Simulation summary

ScTe3 (space group Cmcm) by r2SCAN+rVV10 -> unscreened free-electron (Drude) plasma energy 6.12 eV, smallest principal value of unscreened ħω_p 0.63 eV, lowest bulk plasmon energy 16.75 eV, Q_LSP (−ε′/ε″) at 633 nm 0.06, solar energy absorption of an opaque layer 41 %
La2Pt4GaGe3 (space group P-4m2, no. 115) by r²SCAN -> unscreened free-electron (Drude) plasma energy 4.22 eV, smallest principal value of unscreened ħω_p 2.20 eV, lowest bulk plasmon energy 13.99 eV, Q_LSP (−ε′/ε″) at 633 nm 0.27, solar energy absorption of an opaque layer 42 %, daylight transmission at 10 nm thickness 39 %
ordered NbGa0.5Al0.5 (space group P2_1/m, no. 11) by r²SCAN -> unscreened free-electron (Drude) plasma energy 3.22 eV, smallest principal value of unscreened ħω_p 2.97 eV, lowest bulk plasmon energy 18.24 eV, solar energy absorption of an opaque layer 45 %, daylight transmission at 10 nm thickness 24 %, hyperbolic spectral bandwidth Δ(ħω) 0.00 eV
Nb2Ru3Ga (space group Cmmm, no. 65) by r²SCAN -> unscreened free-electron (Drude) plasma energy 3.54 eV, smallest principal value of unscreened ħω_p 1.81 eV, lowest bulk plasmon energy 13.24 eV, solar energy absorption of an opaque layer 43 %, daylight transmission at 10 nm thickness 12 %, hyperbolic spectral bandwidth Δ(ħω) 0.00 eV
Ca2MgRh3 (space group P6_3/mmc, no. 194) by r²SCAN -> unscreened free-electron (Drude) plasma energy 3.67 eV, smallest principal value of unscreened ħω_p 1.65 eV, lowest bulk plasmon energy 7.85 eV, solar energy absorption of an opaque layer 38 %, daylight transmission at 10 nm thickness 23 %, hyperbolic spectral bandwidth Δ(ħω) 0.00 eV
CeTe (space group Pm-3m, no. 221) by r2SCAN+rVV10 -> unscreened free-electron (Drude) plasma energy 2.55 eV, lowest bulk plasmon energy 14.81 eV, solar energy absorption of an opaque layer 65 %, daylight transmission at 10 nm thickness 55 %, mean imaginary part of the interband dielectric function from 800 to 2500 nm 14
PtZr6N4 (space group Cmcm) by r²SCAN -> unscreened free-electron (Drude) plasma energy 3.51 eV, smallest principal value of unscreened ħω_p 2.39 eV, lowest bulk plasmon energy 15.11 eV, Q_LSP (−ε′/ε″) at 633 nm 0.34, solar energy absorption of an opaque layer 38 %, daylight transmission at 10 nm thickness 29 %
DyAgSb2 (space group P4/nmm, no. 129) by r²SCAN -> unscreened free-electron (Drude) plasma energy 4.63 eV, smallest principal value of unscreened ħω_p 2.00 eV, lowest bulk plasmon energy 15.04 eV, solar energy absorption of an opaque layer 46 %, daylight transmission at 10 nm thickness 28 %, hyperbolic spectral bandwidth Δ(ħω) 0.48 eV
Sr2NiRh3Ga4 (space group P-4m2, no. 115) by r²SCAN -> unscreened free-electron (Drude) plasma energy 3.76 eV, smallest principal value of unscreened ħω_p 3.04 eV, lowest bulk plasmon energy 13.01 eV, Q_LSP (−ε′/ε″) at 633 nm 0.52, solar energy absorption of an opaque layer 35 %, daylight transmission at 10 nm thickness 30 %
LaSc5Ru6 (space group Immm, no. 71) by r²SCAN -> unscreened free-electron (Drude) plasma energy 4.26 eV, smallest principal value of unscreened ħω_p 3.38 eV, lowest bulk plasmon energy 11.61 eV, solar energy absorption of an opaque layer 41 %, daylight transmission at 10 nm thickness 29 %, hyperbolic spectral bandwidth Δ(ħω) 0.00 eV
ordered Hf0.5Zr0.5Ru (space group Fm-3m, no. 225) by r²SCAN -> unscreened free-electron (Drude) plasma energy 4.19 eV, lowest bulk plasmon energy 12.84 eV, solar energy absorption of an opaque layer 46 %, daylight transmission at 10 nm thickness 22 %, mean imaginary part of the interband dielectric function from 800 to 2500 nm 28
Ti2Ni4Al3 (space group P-3m1) by r²SCAN -> unscreened free-electron (Drude) plasma energy 3.15 eV, lowest bulk plasmon energy 16.29 eV, solar energy absorption of an opaque layer 47 %, daylight transmission at 10 nm thickness 23 %, hyperbolic spectral bandwidth Δ(ħω) 0.00 eV, mean imaginary part of the interband dielectric function from 800 to 2500 nm 30
Mg2Pd2Bi (space group P4/mbm, no. 127) by r²SCAN -> unscreened free-electron (Drude) plasma energy 5.90 eV, smallest principal value of unscreened ħω_p 5.06 eV, lowest bulk plasmon energy 7.07 eV, Q_LSP (−ε′/ε″) at 633 nm 0.96, solar energy absorption of an opaque layer 28 %, daylight transmission at 10 nm thickness 27 %
YMg4Zn (space group Pmma) by r²SCAN -> unscreened free-electron (Drude) plasma energy 3.91 eV, smallest principal value of unscreened ħω_p 3.14 eV, lowest bulk plasmon energy 11.40 eV, Q_LSP (−ε′/ε″) at 633 nm 0.70, solar energy absorption of an opaque layer 30 %, daylight transmission at 10 nm thickness 20 %
Zr6Al2P (space group P-62m) by r²SCAN -> unscreened free-electron (Drude) plasma energy 2.93 eV, smallest principal value of unscreened ħω_p 2.03 eV, lowest bulk plasmon energy 16.71 eV, Q_LSP (−ε′/ε″) at 633 nm 0.24, solar energy absorption of an opaque layer 45 %, daylight transmission at 10 nm thickness 32 %
Ag2Mg2F7 (space group Fd-3m) by r²SCAN -> unscreened free-electron (Drude) plasma energy 0.46 eV, lowest bulk plasmon energy 0.97 eV, width Δ(ħω) of the transparency band above the plasmon 0.69 eV, solar energy absorption of an opaque layer 91 %, daylight transmission at 10 nm thickness 95 %, mean imaginary part of the interband dielectric function from 800 to 2500 nm 0.77